First-principles data

r2SCAN predicts that UCu5In (Pnma, no. 62) has a formation energy from the elements of -0.09 eV atom⁻¹.
r2SCAN+U predicts that lanthanum chromium borate (LaCr3(BO3)4) (R32, no. 155) has a shear modulus of 70.7 GPa, a Young's modulus of 188 GPa, a Poisson's ratio ν of 0.33, a density of 4.40 g/cc, an incompressibility K of 175 GPa and a universal anisotropic index of 1.7.
r2SCAN predicts that EuLu2O4 (Pnma) has a mean Bader effective charge Q_B of Eu of 1.55 e, a mean Bader effective charge Q_B of Lu of 2.14 e and a mean Bader effective charge Q_B of O of -1.46 e.
PBE0 predicts that Cu2NiSiO4 (P2/m) (-0.8% uniaxial strain along [001]) has a largest local spin magnetic moment μ_spin of 1.710 μ_B, an energy difference ΔE with respect to the unstrained lattice of 0.559 meV per atom and an applied uniaxial stress (σ > 0 for tension) of -2.190 GPa.
PBEsol predicts that LaMn2Ga2 (I4/mmm, no. 139) (remark: not the ground state) has a polycrystalline transverse sound velocity of 2.111 km s⁻¹ and a Debye temperature from elastic constants of 268.0 K.
r2SCAN gives magnesium fluorotitanate (MgTiF6) (R-3, no. 148) a formation energy from the elements of -3.77 eV atom⁻¹.
r2SCAN+rVV10 gives paraelectric antimony sulphoiodide an upper limit of the phonon spectrum of 331 cm^-1, a highest LO phonon frequency at Γ of 331 cm^-1, a mean vibrational frequency of 136 cm^-1, an equivalent Debye temperature for the first phonon frequency moment of 261 K, a largest phonon DOS gap of 62 cm^-1 and a zero-point energy correction of 25.3 meV per atom.
r2SCAN predicts that Sc8C2O (C2/m) has a logarithmic volume derivative of the magnetic moment of 0.81 and an incompressibility K of 87.3 GPa.
r2SCAN with HSE06 band edges gives Ga on Ag's site in chalcopyrite AgGaS2 (I-42d) (in the growth that favours it most) (remark: further charges may be stable) a defect formation energy at mid-gap of 1.04 eV.
r2SCAN+rVV10 predicts that the (110) surface of Rh2InGa (P4/mmm) has an E_surf of 1.78 J/m².
r2SCAN gives WTcSiP (Pmm2, no. 25) a shear modulus of 132 GPa and a Young's modulus of 333 GPa.
r2SCAN with HSE06 band edges gives a carbon dopant on a nitrogen site (C_{N}) in K-phase YSiO2N (C2/c, no. 15) (8f lattice site located at 0.04, 0.05, 0.87) (remark: By its imaginary polar vibration the perfect crystal would distort at 0 K, and these numbers are for the undistorted form) a zero-phonon energy for electron capture at a centre of charge 0 of 3.37 eV, a lattice relaxation energy for electron capture by the 0 charge state of 1.25 eV, an average vibrational quantum for electron capture by a centre of charge 0 of 70 meV, a lower-bound estimate of the Huang–Rhys parameter S for electron trapping in charge state 0 of 18.0, a classical activation energy for non-radiative electron capture by a centre of charge 0 of 0.89 eV and a vertical emission energy for radiative electron capture by the 0 state of 2.11 eV.
r2SCAN gives La2Pt6Si (P-3m1) a 3p orbital population per Si atom (occupied states) of 2.7 and an E_F-referenced center of mass of the occupied Si 3p partial DOS of -4.88 eV.
PBEsol+SOC gives OsB2 (P63/mmc) a median phonon energy weighted by contribution to the resistivity at 77 K of 16 meV.
r2SCAN gives WMo2 (Cmmm, no. 65) a Drude plasma frequency of 7.34 eV, an RMS Fermi velocity of 7.94 ×10⁵ m/s, a λ × ρ_0 of 7.62 ×10⁻¹⁶ Ω m², a smallest intraband plasma frequency of 7.14 eV, a plasma frequency along the direction where it is highest of 7.48 eV and a product of bulk resistivity and mean free path (ρ_0λ) along the optimal axis of 7.28 ×10⁻¹⁶ Ω m².
HSE06+SOC predicts that electrons in W2NiB2 (Immm) has an absolute Seebeck coefficient S(T = 300 K) at doping level N = 1e+18 cm⁻³ of -6 μV K⁻¹, an absolute Seebeck coefficient S(T = 300 K) at doping level N = 1e+19 cm⁻³ of -7 μV K⁻¹, an absolute Seebeck coefficient S(T = 300 K) at doping level N = 1e+20 cm⁻³ of -18 μV K⁻¹ and an absolute Seebeck coefficient S(T = 300 K) at doping level N = 1e+21 cm⁻³ of -47 μV K⁻¹.
r2SCAN predicts that Rb3EuSb2O6 (P-3m1) has a magnetic moment on the europium atom of 5.99 μ_B.
r2SCAN+rVV10 predicts that Rb2NiPt2Se4 (Fmmm, no. 69) has a magnitude of e²qQ/h at the Ni site of 50.3 MHz, a maximum nickel nuclear quadrupole resonance (NQR) frequency of 25.5 MHz, a V_zz at the Se nucleus of -8.10 ×10²¹ V/m² and an EFG asymmetry (Se) of 0.88.
optB88-vdW gives tristrontium diarsenide (Sr3As2) (Fdd2, no. 43) an atomic volume of 36.7 Å^3/atom.
r2SCAN gives Ba2YAg5S6 (C2/m, no. 12) an electronic dielectric constant of 6.46, an ionic contribution to the dielectric constant of 7.96, a refractive index (RI) of 2.54, an optical birefringence of 0.098, a below-bandgap Fresnel reflectance of 0.189 and a high-frequency polarizability α_∞ of 50.2 Å³ per formula unit.
r2SCAN predicts that the (0 1 0) surface of NaHoGeO4 (Pnma, no. 62) (terminated by half a plane of Na over O) (remark: 4f levels left out) has a height of occupied surface states above the valence-band maximum (VBM) of 0.55 eV and a direction-averaged surface stress (tensile positive) of 0.3 N/m.
r2SCAN with HSE06's shift gives melt-quenched amorphous Ge–Si–Te–Se (42 at.% Ge, 14 at.% Si, 27 at.% Te and 17 at.% Se) (remark: a learned potential made the glass; this method failed a lab check: Tauc gap, between like materials) a calculated Tauc gap of 0.660 eV.
optB88-vdW predicts that Hf2PtS6 (P-3m1) has a lowest zone-center optical phonon frequency (negative if imaginary) of 21.90 cm^-1.
r2SCAN+rVV10 gives C10H12F2O2S (P21, no. 4) a hole effective mass m_h* at 5° from [100] of 3.1 mₑ, a b-axis hole effective mass of 8.4 mₑ and an effective hole mass along a direction tilted 5° from the normal to the a–b plane of 10 mₑ.